Calculated properties

VSCl in #12 by r2SCAN+D3(BJ) (remark: doubtful) -> volume of the unit cell 238.5 Å³, number of formula units Z 4, volume per atom 19.88 Å³
antiperovskite La3InN in Pm-3m by PBEsol -> unit cell volume 131.9 Å³, number of atoms in the cell 5
half-Heusler LuNiBi by HSE06 -> cell volume V (Z = 4) 257.4 Å³
Fe4NiAl8 in #166 by r2SCAN -> unit cell volume (hexagonal axes) 578.8 Å³, number of atoms in the cell 39, volume per atom 14.84 Å³
Tl2Hg2Se2S in P-1 by r2SCAN+rVV10 -> unit cell volume (Z = 1) 196.1 Å³
Y4P3Bi in #221 by r2SCAN -> conventional cell volume (Z = 1) 201.3 Å³
Ti3Ru4Al in R-3m by SCAN -> unit cell volume (hexagonal axes, Z = 3) 333.7 Å³, volume per atom 13.91 Å³
BaGaAlTe4 in #125 by PBEsol -> unit cell volume 471.6 Å³, number of formula units Z 2